{"compound": "Pt₃Ta₂S₈", "space_group": "No. 55", "system": "at 300 K", "method": "r2SCAN meta-GGA", "median group velocity of heat-carrying phonons along the direction of lowest thermal conductivity [km s⁻¹]": 1.2, "median relaxation time of heat-carrying phonons along the lowest-κ direction [ps]": 97}
{"compound": "Sn₃Zn₂O₈", "space_group": "No. 12", "system": "at 300 K", "method": "r2SCAN meta-GGA", "median group velocity of heat-carrying phonons along the direction of lowest thermal conductivity [km s⁻¹]": 2.0, "median relaxation time of heat-carrying phonons along the lowest-κ direction [ps]": 78}
{"compound": "Al₂BaS₄", "space_group": "No. 97", "system": "at 300 K", "method": "r²SCAN+rVV10", "median speed of heat-carrying phonons along the highest-κ direction [km s⁻¹]": 3.0, "κ-weighted median phonon lifetime for transport along the most conductive direction [ps]": 4.8}
{"compound": "orthorhombic WTe₂", "system": "at 600 K", "method": "r²SCAN+rVV10", "median speed of heat-carrying phonons along the highest-κ direction [km s⁻¹]": 1.9, "κ-weighted median phonon lifetime for transport along the most conductive direction [ps]": 10}
{"compound": "BaY2Se4", "space_group": "Pnma", "system": "at 300 K", "method": "r²SCAN+rVV10", "median speed of heat-carrying phonons along the highest-κ direction [km s⁻¹]": 1.4, "κ-weighted median phonon lifetime for transport along the most conductive direction [ps]": 8.8}
{"compound": "O3-RhNaO₂", "system": "at 300 K", "method": "r2SCAN meta-GGA", "median group velocity of heat-carrying phonons along the direction of lowest thermal conductivity [km s⁻¹]": 2.2, "median relaxation time of heat-carrying phonons along the lowest-κ direction [ps]": 25}
{"compound": "CaHI", "space_group": "P4/nmm", "system": "at 600 K", "method": "r²SCAN+rVV10", "median group velocity of heat-carrying phonons along the direction of lowest thermal conductivity [km s⁻¹]": 1.0, "median relaxation time of heat-carrying phonons along the lowest-κ direction [ps]": 12}
{"compound": "BeLiBO₃", "space_group": "No. 2", "system": "at 300 K", "method": "r2SCAN meta-GGA", "median speed of heat-carrying phonons along the highest-κ direction [km s⁻¹]": 3.5, "κ-weighted median phonon lifetime for transport along the most conductive direction [ps]": 11}